Calculated properties

Compound & Space group & Case & Method & Result & experiment \\
\hline
platinum(IV) sulfide (PtS2) & R-3m, rhombohedral & - & r²SCAN+rVV10 & constant-volume heat capacity at 50 K 12.0 J/(mol K); constant-volume heat capacity at 100 K 30.6 J/(mol K); constant-volume heat capacity at 200 K 56.1 J/(mol K); constant-volume heat capacity at 298 K 65.4 J/(mol K); constant-volume heat capacity at 600 K 72.3 J/(mol K); constant-volume heat capacity at 1000 K 73.8 J/(mol K) & PtS2 (P-3m1): heat capacity = 15.748 cal/(mol K) (298 K) \\
W2Mo & Cmcm & - & PBEsol+DMFT & Sommerfeld coefficient γ 3.636 mJ/(mol K²) & - \\
Cu6InSn & P-6m2 & - & r2SCAN & energy above the convex hull 25 meV per atom; cohesive energy per atom 3.62 eV per atom; total DOS at the Fermi energy 0.29 per eV per atom; band-structure Sommerfeld coefficient γ_band 5.52 mJ/(mol K²); density 9.16 g/cm^3; formation energy with SOC 0.010 eV per atom & - \\
beta-Ag2Te & P21/c & - & r2SCAN & phonon entropy at 50 K 35.7 J/(mol K); phonon entropy at 100 K 75.9 J/(mol K); phonon entropy at 200 K 124.5 J/(mol K); phonon entropy at 298 K 153.6 J/(mol K); phonon entropy at 600 K 205.5 J/(mol K); phonon entropy at 1000 K 243.6 J/(mol K) & standard entropy = 36.7 cal/(mol K) (SOL-A (low-temperature), 298 K) \\
LaMgAg2Al & I-4m2, tetragonal & - & r2SCAN & energy above the convex hull 77 meV per atom; cohesive energy per atom 3.27 eV per atom; total DOS at the Fermi energy 0.83 per eV per atom; band-structure Sommerfeld coefficient γ_band 9.80 mJ/(mol K²); density 5.95 g/cm^3 & - \\
WMoGe4 & - & thin film exposing the (110) face, about 9 Å thick, with Ta for the outermost Mo & PBEsol+DMFT & Sommerfeld coefficient γ 8.982 mJ/(mol K²) & - \\
RbKCd2P2 & P-3m1, trigonal & - & r²SCAN+rVV10 & constant-volume heat capacity at 50 K 68.4 J/(mol K); constant-volume heat capacity at 100 K 108.6 J/(mol K); constant-volume heat capacity at 200 K 134.4 J/(mol K); constant-volume heat capacity at 298 K 142.2 J/(mol K); constant-volume heat capacity at 600 K 147.6 J/(mol K); constant-volume heat capacity at 1000 K 148.8 J/(mol K) & - \\
EuGa2 & Imma & - & r2SCAN & energy above the convex hull 7 meV per atom; cohesive energy per atom 3.25 eV per atom; total DOS at the Fermi energy 0.49 per eV per atom; band-structure Sommerfeld coefficient γ_band 3.51 mJ/(mol K²); density 7.37 g/cm^3 & - \\
Ti5Te6 & P-3m1 & - & r²SCAN+DMFT at 600 K with a fixed double counting & magnetic-ion contribution to the states at the poorer edge of the DMFT gap (0 if there is no gap or a wide band sets it) 0.00 %; electronic heat capacity coefficient by DMFT 45 mJ/(mol K²) & - \\
Na2Mn2As2O & I4/mmm, tetragonal & - & r2SCAN & energy above the convex hull 102 meV per atom; cohesive energy per atom 3.39 eV per atom; total DOS at the Fermi energy 0.29 per eV per atom; band-structure Sommerfeld coefficient γ_band 4.76 mJ/(mol K²); density 4.34 g/cm^3 & - \\
AgIn3As2Se2 & P-4m2, tetragonal & - & r²SCAN+rVV10 & energy above the convex hull 11 meV per atom; cohesive energy per atom 3.25 eV per atom; total DOS at the Fermi energy 0.002 per eV per atom; band-structure Sommerfeld coefficient γ_band 0.032 mJ/(mol K²); density 5.66 g/cm^3 & - \\
CaScSi2 & Amm2, orthorhombic & - & r2SCAN & energy above the convex hull 107 meV per atom; cohesive energy per atom 4.49 eV per atom; total DOS at the Fermi energy 0.56 per eV per atom; band-structure Sommerfeld coefficient γ_band 5.24 mJ/(mol K²); density 2.84 g/cm^3 & - \\